Simulation summary

1. AlZr$_4$Ge [No. 97]: r2SCAN cell volume V (12 atoms) 245.5 Å³
2. CoFeB$_2$ [No. 31]: PBE unit-cell volume (8 atoms) 62.77 Å³
3. Pt$_2$SrSb$_2$ [No. 129]: r2SCAN unit cell volume (10 atoms) 234.0 Å³, volume per atom 23.40 Å³
4. ordered PbSe$_{0.5}$S$_{0.5}$ [No. 123]: r2SCAN unit cell volume 111.7 Å³, number of atoms in the cell 4, volume per atom 27.92 Å³
5. CdCu$_2$SiS$_4$ [No. 7]: HSE06 cell volume 313.0 Å³, number of formula units Z 2
6. CuO [Fm-3m]: r2SCAN unit cell volume (8 atoms) 73.68 Å³
7. PdCeF$_6$ [No. 163]: r2SCAN conventional cell volume (16 atoms) 254.6 Å³
8. Re$_3$Tb$_2$Si$_5$ [No. 128]: r2SCAN cell volume V (40 atoms) 662.8 Å³
9. ZnCd$_3$Te$_2$Se$_2$ [No. 35]: PBE cell volume 499.9 Å³, number of formula units Z 2, volume per atom 31.24 Å³
10. Ba2ScTaO6 [Pmm2]: MS2 volume of the conventional unit cell (Z = 1) 140.5 Å³, volume per atom 14.05 Å³
11. ordered Mg$_{0.4}$Zn$_{0.6}$S$_{0.2}$Se$_{0.8}$ [No. 160]: PBEsol conventional cell volume (hexagonal axes) 694.1 Å³, number of atoms in the cell 30
12. In$_3$Mn$_2$Y$_3$ [No. 189]: SevenNet-l3i5 (machine-learned potential) (remark: doubtful: it relaxed to a cell whose proportions differ from the given one's by over 8%) unit cell volume (Z = 1) 192.7 Å³, volume per atom 24.09 Å³
13. ordered MnRu$_2$Si$_{0.5}$Ge$_{0.5}$ [No. 123]: r2SCAN cell volume V (8 atoms) 103.9 Å³, volume per atom 12.99 Å³
14. In$_3$AlW$_4$O$_{16}$ [No. 2]: r2SCAN unit cell volume 279.7 Å³, number of formula units Z 1
15. Li$_2$BrCl [No. 123]: r2SCAN unit cell volume 75.24 Å³, number of formula units Z 1, volume per atom 18.81 Å³
16. Tl2WO4 [I4/mmm]: r2SCAN volume of the unit cell (Z = 2) 231.3 Å³
17. AlPdMg$_2$ [No. 194]: PET-OMat-S (machine-learned potential) volume of the conventional unit cell 146.1 Å³, number of formula units Z 2, volume per atom 18.26 Å³
18. ZnRh$_3$Fe$_2$ [No. 123]: r2SCAN conventional cell volume 80.28 Å³, number of atoms in the cell 6
19. Au$_3$NbLi$_4$O$_8$ [No. 12]: PBEsol unit-cell volume 366.8 Å³, number of atoms in the cell 32
20. GaAgGe$_2$P$_4$ [No. 121]: r2SCAN unit cell volume (Z = 2) 330.4 Å³
21. TiTaVC2 [R3m]: PET-OMat-S (machine-learned potential) cell volume (hexagonal axes) 176.3 Å³, number of formula units Z 3, volume per atom 11.75 Å³
22. Ir$_4$NbMg$_3$ [No. 139]: PET-OMat-S (machine-learned potential) unit-cell volume 494.4 Å³, number of formula units Z 4
23. A15 V$_3$Sb [No. 223]: PBE unit-cell volume 120.0 Å³, number of formula units Z 2
24. Cu$_3$Ag$_7$ [No. 123]: r2SCAN volume of the conventional unit cell 155.4 Å³, number of atoms in the cell 10
25. ordered BeZnS$_{0.5}$Te$_{1.5}$ [No. 160]: r2SCAN unit cell volume (hexagonal axes, 24 atoms) 558.6 Å³
26. ReWSi [No. 62]: r2SCAN unit-cell volume 172.8 Å³, number of formula units Z 4
27. Al$_5$Ag$_3$S$_9$ [No. 1]: r²SCAN+rVV10 unit cell volume (Z = 2) 718.8 Å³
28. ZnRu$_2$Zr [No. 123]: PBEsol volume of the conventional unit cell (4 atoms) 59.72 Å³
29. ordered Hf$_{0.5}$Ti$_{0.5}$O$_2$ [No. 123]: PBEsol conventional cell volume 59.20 Å³, number of atoms in the cell 6
30. In$_4$CdMgS$_8$ [No. 216]: PBE volume of the unit cell 1315 Å³, number of formula units Z 4
31. CdCa$_3$BaTe$_5$ [No. 8]: PBEsol volume of the unit cell (Z = 2) 648.9 Å³
32. ordered HgSe$_{0.5}$Te$_{0.5}$ [No. 160]: PBEsol cell volume V (hexagonal axes, 12 atoms) 379.7 Å³